Calculated properties

crystal, symmetry, method, remark, result
AsGaAl₂N₄, "Pm, no. 6", GGA-PBEsol, -, cell volume V (Z = 1) 92.00 Å³; volume per atom 11.50 Å³
wurtzite CdSe, "P6₃mc, no. 186", PET-OMat-S (machine-learned potential), -, unit cell volume (Z = 2) 119.6 Å³
PbRaSe₂, "Fm3̄m, no. 225", optB86b-vdW, -, volume of the unit cell 474.6 Å³; number of formula units Z 4; volume per atom 29.66 Å³
ZrTiO4, P21212, GGA-PBE, -, cell volume 138.8 Å³; number of atoms in the cell 12
SnZrPb₂O₆, "Pmm2, no. 25", MACE-MPA-0 (machine-learned potential), -, volume of the conventional unit cell 148.0 Å³; number of formula units Z 1; volume per atom 14.80 Å³
L12 Pd₃V, -, MEAM (force field), -, cell volume 57.93 Å³; number of formula units Z 1; volume per atom 14.48 Å³
GaCuV₂, "Pmmm, no. 47", PET-MAD-S 1.6 (machine-learned potential), -, unit-cell volume 51.84 Å³; number of atoms in the cell 4
YHOSe, "P2₁/m, no. 11", MACE-MPA-0 (machine-learned potential), -, unit cell volume (8 atoms) 137.5 Å³; volume per atom 17.18 Å³
Sb₂Te₃, "R3̄m, no. 166", revPBE+D3, -, "cell volume V (hexagonal axes, Z = 3) 499.1 Å³"
Al₂Zr₄CN, "P3̄m1, no. 164", PET-MAD-S 1.6 (machine-learned potential), -, volume of the unit cell 135.1 Å³; number of atoms in the cell 8
SrGeF, "R3̄m, no. 166", GGA-PBEsol, -, "conventional cell volume (hexagonal axes, 18 atoms) 369.3 Å³; volume per atom 20.52 Å³"
InAlCa, "I4/mmm, no. 139", r2SCAN+SOC, -, unit cell volume 302.0 Å³; number of atoms in the cell 12; volume per atom 25.17 Å³
Fe₃ZrSc₂Ge₃, "Pnma, no. 62", r²SCAN, -, conventional cell volume 587.5 Å³; number of formula units Z 4
Ni₆TiGe₆, "P6/mmm, no. 191", GGA-PBEsol, -, volume of the conventional unit cell 166.5 Å³; number of formula units Z 1
RuAuLaO₄, "Pbam, no. 55", r²SCAN, -, volume of the conventional unit cell 809.8 Å³; number of atoms in the cell 56
SnGe, F-43m, DFT-LDA, -, unit cell volume 222.3 Å³; number of atoms in the cell 8; volume per atom 27.78 Å³
cubic Al₃Pu, -, r²SCAN, not the ground state, volume of the conventional unit cell 77.73 Å³; number of atoms in the cell 4
ZnS, "P6₃/mmc, no. 194", CHGNet 0.3.0 (machine-learned potential), -, conventional cell volume (Z = 2) 67.13 Å³; volume per atom 16.78 Å³
ordered Zr₀.₅Ti₄.₅Ge₃, "Amm2, no. 38", PET-OMat-S (machine-learned potential), -, unit cell volume (32 atoms) 529.7 Å³
rock-salt VC, -, GFN1-xTB (tight binding), -, volume of the unit cell 70.21 Å³; number of formula units Z 4
AlPt₂, "Cmc2₁, no. 36", GGA-PBEsol, -, unit cell volume (Z = 4) 179.7 Å³
ZnBe₅O₆, "Cm, no. 8", SevenNet-0+D3(BJ) (machine-learned potential), -, unit cell volume 183.1 Å³; number of formula units Z 2
monoclinic RbH₂PO₄, "P2₁/c, no. 14", r²SCAN, -, volume of the unit cell (32 atoms) 425.9 Å³; volume per atom 13.31 Å³
VInO₄-V, -, r2SCAN+rVV10, -, unit cell volume 130.6 Å³; number of formula units Z 2
Ni₇Pd₅, "Cmmm, no. 65", GGA-PBEsol, -, cell volume V (24 atoms) 295.3 Å³
LuHCl, "R3̄m, no. 166", BEEF-vdW, -, unit cell volume (hexagonal axes) 326.1 Å³; number of formula units Z 6
CuCo₃Mo₂, "R3̄m, no. 166", GGA-PBEsol, -, "cell volume V (hexagonal axes, 18 atoms) 213.1 Å³"
Na₃Ge₅SbO₁₄, "P321, no. 150", r²SCAN, -, conventional cell volume 292.8 Å³; number of formula units Z 1
Hg2SSe, R3m, GGA-PBEsol, -, conventional cell volume (hexagonal axes) 324.7 Å³; number of formula units Z 3
Au₃Mn₄Ti₂, "P4/nmm, no. 129", r²SCAN, -, volume of the conventional unit cell (Z = 2) 287.6 Å³; volume per atom 15.98 Å³
Pb₂ZnTi, "P4/mmm, no. 123", r²SCAN, -, volume of the conventional unit cell (4 atoms) 87.78 Å³
Cd₃BaSe₄, "Pm3̄m, no. 221", MACE-MPA-0 (machine-learned potential), -, unit cell volume (8 atoms) 222.3 Å³